When amorphous Ta90Si10 oxide is calculated with r2SCAN+rVV10 (remark: a learned potential made the glass), the electronic dielectric constant ε<sub>el</sub> is 4.07 and the total static dielectric constant is 17.3.
When melt-quenched amorphous Ge–Se (36 at.% Ge and 64 at.% Se) is calculated with r2SCAN+rVV10 (remark: a learned potential made the glass), the electronic dielectric constant ε<sub>el</sub> is 6.46 and the total static dielectric constant is 9.42.
We ran r2SCAN+rVV10 on amorphous GeO2 (remark: a learned potential made the glass) and found that its electronic dielectric constant ε<sub>el</sub> is 2.64 and its total static dielectric constant is 5.57.
We ran r2SCAN+rVV10 on melt-quenched amorphous Si-Al-O-N (cation ratio Si:Al = 75:25, N/(N+O) = 0.49) (remark: a learned potential made the glass) and found that its electronic dielectric constant ε<sub>el</sub> is 3.20 and its total static dielectric constant is 6.91.
When melt-quenched amorphous Ta<sub>0.52</sub>Ga<sub>0.26</sub>Bi<sub>0.22</sub>O<sub>x</sub> is calculated with r2SCAN+rVV10 (remark: a learned potential made the glass), the electronic dielectric constant ε<sub>el</sub> is 4.24 and the total static dielectric constant is 21.0.
We ran r2SCAN+rVV10 on melt-quenched amorphous Hf-Al-Si-O-N (cation ratio Hf:Al:Si = 41:39:20, N/(N+O) = 0.45) (remark: a learned potential made the glass) and found that its electronic dielectric constant ε<sub>el</sub> is 4.49 and its total static dielectric constant is 15.9.
When amorphous Si90Sr10 oxide is calculated with r2SCAN+rVV10 (remark: a learned potential made the glass), the electronic dielectric constant ε<sub>el</sub> is 2.22 and the total static dielectric constant is 4.71.